DFT results

We ran PBE on MnPdCo2 [P4mm] (remark: another spin order may be lower) and found that its magnetic moment is 7.00 μB per formula unit.